With r2SCAN+rVV10, we obtain for tetragonal Cd$_2$SbI in I-42d a unit-cell volume of 593.6 Å³ and a number of atoms in the cell of 16.
Calculations on trigonal MoAlGe in P3$_2$12 with HSE06 yield a unit-cell volume of 132.9 Å³ and a number of atoms in the cell of 9.
With r2SCAN+rVV10, we obtain for trigonal MoW$_2$S$_4$Se$_2$ in P-3m1 a unit-cell volume (9 atoms) of 170.1 Å³.
With r2SCAN, we obtain for LaZn9Al2 in I41/amd a unit-cell volume (Z = 4) of 778.1 Å³ and a volume per atom of 16.21 Å³.